Simulation summary

At the PBEsol level, FrNa₂AsS₄ in I4̄2m, no. 121 ((100) biaxial strain, ε = +1.5%) shows a lowest optical phonon at the zone centre (negative if imaginary) of 40.81 cm⁻¹, a mean electronic relative permittivity of 3.933 and a long-wavelength refractive index (mean over directions) of 1.983.
At the r2SCAN+rVV10 level, Al₀.₅B₀.₄₅Zr₀.₀₅O₁.₅₃ glass (remark: a learned potential made the glass; this method failed its lab check; its conductivities tend to be low) shows a Allen-Feldman thermal conductivity at 300 K of 0.940 W/(m K) and a thermal diffusivity at 300 K of 0.432 mm²/s.
At the r2SCAN level, Cu₅Sn intermetallic in F4̄3m, no. 216 shows a bulk modulus of 133 GPa.
According to HSEsol, RhCu₂Al₄ intermetallic in Cmmm, no. 65 has a lowest optical phonon at the zone centre (negative if imaginary) of 103.0 cm⁻¹.
At the r2SCAN level, Ca3Zn2Al7 in R-3m shows a plasma frequency of 4.82 eV, a rms Fermi velocity of 7.10 ×10⁵ m/s, a resistivity times mean free path of 16.1 ×10⁻¹⁶ Ω m², a lowest plasma frequency of 4.11 eV, a highest plasma frequency of 5.13 eV and a resistivity times mean free path along best axis of 14.1 ×10⁻¹⁶ Ω m².
According to r2SCAN+rVV10, C₁₂H₂₈Br₁₂Cu₆N₄Pb in R3̄, no. 148 has an electrons per atom (filled shells, Pb 6p) of 1.1, a band centre from the valence band top (filled shells, Pb 6p) of -3.53 eV, an electrons per atom (filled shells, Cu 3d) of 9.9, a band centre from the valence band top (filled shells, Cu 3d) of -1.04 eV, an electrons per atom (filled shells, C 2p) of 2.8 and a band centre from the valence band top (filled shells, C 2p) of -7.16 eV.
At the r2SCAN, quasi-harmonic to first order level, Au₂RhIn intermetallic in P4/mmm, no. 123 shows a thermal expansion along c at 300 K by r2SCAN of 14.0 10⁻⁶/K.
At the r2SCAN level, Mg₃In₃Sn intermetallic in P6₃/m, no. 176 shows a width of hyperbolic range of 0.00 eV and a mean interband ε2 from 800 to 2500 nm of 108.
At the r2SCAN + SOC level, LaAlTe₂ (lanthanum aluminum telluride) in Pm, no. 6 (remark: The undoped crystal's own electrons and holes change the coefficient by 10 μV/K or more up to 10¹⁸ per cm³ at 600 K and up to 10¹⁹ at 900 K, and the second set's often at heavier doping and lower temperature too. Those values hang on the gap, and on giving electrons and holes the same relaxation time. r2SCAN usually makes a gap too narrow. HSE06 gives these bands a gap of 0.56 eV) shows a undoped Seebeck coefficient (best conducting, 300 K) of 613 μV/K, a undoped Seebeck coefficient (best conducting, 600 K) of 343 μV/K, a undoped Seebeck coefficient (best conducting, 900 K) of 237 μV/K, a undoped Seebeck coefficient (second, 300 K) of -146 μV/K, a undoped Seebeck coefficient (second, 600 K) of -140 μV/K and a undoped Seebeck coefficient (second, 900 K) of -124 μV/K.
According to r2SCAN, Si2N2O in Cmc21 (-1.6% biaxial strain in the (100) plane) has a lowest optical phonon at the zone centre (negative if imaginary) of 206.9 cm⁻¹, a mean lattice thermal conductivity at 300 K of 99.74 W/(m K) and a mean lattice thermal conductivity at 300 K with a single isotope of each element of 101.4 W/(m K).
At the r2SCAN level, Ti₂Pt₂Zn intermetallic in P4/mbm, no. 127 shows an elastic constant (C11) of 218 GPa, an elastic constant (C12) of 168 GPa, an elastic constant (C13) of 141 GPa, an elastic constant (C33) of 218 GPa, an elastic constant (C44) of 68.8 GPa and an elastic constant (C66) of 76.4 GPa.
At the HSE06 level, CdCoF₆ (cadmium cobalt fluoride) in R3̄, no. 148 shows a sizes of the largest moments within atomic spheres (Co) of 0.93 μB.
At the r2SCAN+rVV10 level, SrBi₃O₄I₃ in I4mm, no. 107 shows a distance to the next valence band of 0.39 eV.
According to r2SCAN, Fe₂NiSi (iron nickel silicide) in I4/mmm, no. 139 has a width of hyperbolic range of 0.00 eV and a mean interband ε2 from 800 to 2500 nm of 29.
At the PET-OMat-S (machine-learned potential) level, In3GaBi4 in I-42m (remark: metallic, and in good metals electrons carry most of the heat; the lattice part leaves out scattering by electrons, so may be too high) shows a mean lattice thermal conductivity at 300 K of 4.414 W/(m K), a lattice thermal conductivity across the c axis at 300 K of 4.596 W/(m K), a lattice thermal conductivity along the c axis at 300 K of 4.051 W/(m K) and a mean lattice thermal conductivity at 300 K with a single isotope of each element of 4.417 W/(m K).
At the r2SCAN level, Sc₅Sn₃ intermetallic in I4/mcm, no. 140 shows a states at the Fermi level of 0.52 per eV per atom.